Formula & Space group & Method & Result \\
\hline
FrEuCl3 & #127 & r²SCAN+rVV10 & average Bader charge of Fr 0.89 e; average Bader charge of Eu 1.58 e; average Bader charge of Cl -0.82 e \\
LiY2MnS5 & #36 & DFT-r2SCAN & average Bader charge of Li 0.89 e; average Bader charge of Y 2.04 e; average Bader charge of Mn 1.24 e; average Bader charge of S -1.24 e \\
Ge2SeS & P21/m & r²SCAN+rVV10 & average Bader charge of Ge 0.77 e; average Bader charge of Se -0.68 e; average Bader charge of S -0.86 e \\
W5Mo & #12 & DFT-r2SCAN & average Bader charge of W -0.03 e; average Bader charge of Mo 0.13 e \\
Sc3AgIn2 & #123 & DFT-r2SCAN & average Bader charge of Sc 1.38 e; average Bader charge of Ag -1.49 e; average Bader charge of In -1.33 e \\
ScCu8 & #139 & DFT-r2SCAN & average Bader charge of Sc 1.56 e; average Bader charge of Cu -0.20 e \\
KSr2BiF8 & I4/mmm & DFT-r2SCAN & average Bader charge of K 0.89 e; average Bader charge of Sr 1.73 e; average Bader charge of Bi 2.27 e; average Bader charge of F -0.83 e \\
Sc3Rh2Si2 & #57 & DFT-r2SCAN & average Bader charge of Sc 1.57 e; average Bader charge of Rh -1.71 e; average Bader charge of Si -0.64 e \\
α-Li2ZnGeS4 & - & DFT-r2SCAN & average Bader charge of Li 0.89 e; average Bader charge of Zn 0.97 e; average Bader charge of Ge 1.47 e; average Bader charge of S -1.05 e \\
TlHgO & C2/m & r²SCAN+rVV10 & average Bader charge of Tl 0.68 e; average Bader charge of Hg 0.40 e; average Bader charge of O -1.08 e \\
K4Zn2SnSi & #38 & DFT-r2SCAN & average Bader charge of K 0.73 e; average Bader charge of Zn -0.28 e; average Bader charge of Sn -1.22 e; average Bader charge of Si -1.13 e \\
C14 HfAl2 & - & DFT-r2SCAN & average Bader charge of Hf 0.89 e; average Bader charge of Al -0.44 e \\
RbK3In2I6 & #12 & r²SCAN+rVV10 & average Bader charge of Rb 0.81 e; average Bader charge of K 0.82 e; average Bader charge of In 0.64 e; average Bader charge of I -0.76 e \\
Mg2AgAuAs2 & Pm & DFT-r2SCAN & average Bader charge of Mg 1.64 e; average Bader charge of Ag -0.65 e; average Bader charge of Au -1.15 e; average Bader charge of As -0.74 e \\
Tl2ZrW3O12 & #166 & DFT-r2SCAN & average Bader charge of Tl 0.86 e; average Bader charge of Zr 2.73 e; average Bader charge of W 3.20 e; average Bader charge of O -1.17 e \\
C20H24CoN14O4 & #2 & r²SCAN+rVV10 & average Bader charge of Co 1.41 e; average Bader charge of C 0.34 e; average Bader charge of O -1.25 e; average Bader charge of N -0.69 e; average Bader charge of H 0.27 e \\